DFT results

GeTe3 (P4/mmm); r2SCAN+rVV10; bulk modulus B: 55 GPa
Sr5Rh2Bi (I4/mcm); DFT-r2SCAN; bulk modulus B: 32 GPa
PdAu4In2 (I4/mmm); DFT-r2SCAN; bulk modulus B: 127 GPa
Zr2AuSb3 (P-4m2); DFT-r2SCAN; bulk modulus B: 102 GPa
Zr2V6SiGe3 (C2); MACE-MPA-0 (machine-learned potential); bulk modulus B: 146 GPa
TcCoIn (I4mm); DFT-r2SCAN; bulk modulus B: 175 GPa
Ag5Fe3F14 (R-3m); DFT-r2SCAN; bulk modulus B: 70 GPa
InZr2Te4 (P2/m); DFT-PBEsol; bulk modulus B: 28 GPa